Simulation summary

Ra2CuCl6 (space group #14) | r2SCAN+U+rVV10 | local magnetic moment on Cu 0.60 μB
Ti4Ni3Ga (space group #166) | r²SCAN | cell volume per atom 14.0 Å^3/atom
LiAs (space group P21/c) | r2SCAN + SOC (remark: The undoped crystal's own electrons and holes change the coefficient by 10 μV/K or more up to 10¹⁹ per cm³ at 900 K, and the second set's often at heavier doping and lower temperature too. Those values hang on the gap, and on giving electrons and holes the same relaxation time. r2SCAN usually makes a gap too narrow. HSE06 gives these bands a gap of 0.98 eV) | intrinsic thermopower along the second most conductive direction at 600 K 213 uV/K | intrinsic thermopower along the second most conductive direction at 900 K 213 uV/K | intrinsic Seebeck coefficient along the least conductive principal axis at 600 K -119 uV/K | intrinsic Seebeck coefficient along the least conductive principal axis at 900 K -102 uV/K
Ga2SeS2 (space group #44) | r²SCAN | normalized first moment of the occupied S 3p projected density of states about the VBM -4.15 eV
ErAl3 (space group #166) | r²SCAN | distance between nearest aluminum atoms 2.72 Å | minimum Er–Al interatomic distance 2.94 Å
ZrMoP (space group #189) | r²SCAN | magnetization M 0.00 μ_B/atom
C10H15N5O4 (space group #4) | r2SCAN+rVV10 shifted to the HSE06 gap | optical absorption edge at 1 μm⁻¹ (direct transitions only) 4.51 eV | calculated energy difference ΔE (absorption onset minus band gap) 0.24 eV | optical absorption edge at 10 μm⁻¹ (direct transitions only) 4.59 eV | linear absorption coefficient (direct transitions, 589 nm) 0.00 per μm | ideal solar cell efficiency η (thickness L = 0.5 μm, direct absorption) 0.0 %
MgPd2Au (space group #123) | r²SCAN | EFG V_zz (Mg) -0.34 ×10²¹ V/m² | Mg quadrupolar asymmetry parameter η_Q 0.00 | magnitude of the Mg quadrupole coupling constant 1.65 MHz | highest-frequency Mg NQR line 0.496 MHz | EFG V_zz (Pd) -5.75 ×10²¹ V/m² | Pd quadrupolar asymmetry parameter η_Q 0.33
Mg6RuTe2 (space group #189) | r²SCAN | number of electrons in occupied 4d states per Ru atom 8.3 | occupied Ru 4d band center relative to the Fermi level -1.34 eV | number of electrons in occupied 5s states per Te atom 1.9 | occupied Te 5s band center relative to the Fermi level -11.82 eV | number of electrons in occupied 5p states per Te atom 5.3 | occupied Te 5p band center relative to the Fermi level -3.46 eV
Sr2MgSn3 (space group #8) | LDA | cell volume per atom 28.6 Å^3/atom
V8Fe (space group #139) | r²SCAN | net magnetization 0.17 T | spin polarization at the Fermi level -12 %
Pt5AuZn2 (space group Pbam), neutral Au vacancy, 32-atom cell, from the pure elements | SOGGA (remark: doubtful: it includes the strain energy of another functional's geometry) | defect formation energy 1.83 eV
NiRh2S4 (space group #227) | r²SCAN | formation energy from the elements -0.59 eV atom⁻¹
Mo2BC (space group #63) | vdW-DF3-opt2 | formation energy from the elements -0.31 eV atom⁻¹
Sc12Co6Zn (space group #204) | r2SCAN + SOC | orbital moment of Sc for a-axis magnetisation -0.003 μB | orbital moment of Co for a-axis magnetisation 0.032 μB
zinc-blende InP, Se_P–V_P center | HSE (remark: the host may rearrange around Se_P–v_P(0)) | ε(2+/0) − E_v 0.81 eV | E_c − ε(2+/0) 0.54 eV